Simulation summary

## Rb2MnZr3S8 in R3m, No. 160
r2SCAN+rVV10 results
energy above the convex hull: 14 meV atom⁻¹
E_coh: 5.08 eV/atom
mass density: 3.22 g/cm3